compound; space group; system; experiment; method; remark; total magnetic moment per atom [Bohr magnetons per atom]
Y6Co4NiPd; I4/mmm; +2.4% uniaxial strain along [100]; -; HISS; -; 0.2
Hf2Fe3Sn; P63/mmc; (10-10) face, 8.8 Å thick film; -; r²SCAN; -; 0.9
CaNbF6; P-1; -; -; r²SCAN; -; 0.1
HfVS3Te; P3m1; +1.5% (0001) biaxial strain; -; TM; -; 0.2
Co2MnGa; P4/mmm; -; Co2MnGa (Fm-3m): saturation moment per atom 1.02 μB; r²SCAN; -; 1.1
Nb4CrN5; I4/m; (1 0 0) face, 13.7 Å thick film; -; PBEsol; -; 0.1
ordered Zr0.2Ti0.8Co; P4/mmm; -; -; r²SCAN; -; 0.5
LaMnSbO6; P312; external pressure of 3 GPa; -; HSE06; -; 0.3
ordered ScMg0.75Zn0.25; P4/mmm; -; -; r²SCAN; -; 0.0
Al4Si13O32; P1; -; -; r²SCAN; -; 0.0
Ba2Bi2O5; P-3; -; -; r2SCAN+rVV10; -; 0.0
SbVS4; C2/m; 2D sheet, 1 ML; -; r2SCAN+rVV10; -; 0.3
Sc3Mg; P4/mmm; -; -; r²SCAN; -; 0.5
Rb2MnBr4; I4/mmm; -; -; LDA; not the ground state; 0.7
FeRhCu; P4/nmm; -; -; r²SCAN; -; 1.0
Cu3Au-type Mn3Ge; -; +2% (001) biaxial strain; unstrained Mn3Ge (D0_22, I4/mmm): saturation moment per atom 0.23 μB (298 K, composition Mn3.4Ge); HSE06; -; 3.2
Fe3(PO4)(OH)6·3H2O; R3m; -; -; HSE06+D3; the magnetic order is undecided; 0.2
YNiF5; C2/c; -; -; r2SCAN+U; -; 0.0
TaMn4Al; F-43m; -; -; r²SCAN; -; 0.0
SrPbFeNbO6; F-43m; -; -; vdW-DF; not the ground state; 0.5
V2GeC; P63/mmc; -; -; LAK; -; 0.0
C15 HfZn2; Fd-3m; -; -; PBEsol; -; 0.2
NiOBr; Pmmn; on the lattice of TiOBr; -; r2SCAN+rVV10; -; 0.3
Mn2RhB2; Cmmm; shear strain of +1.5% between the [010] and [001] directions; -; vdW-DF-cx; -; 1.1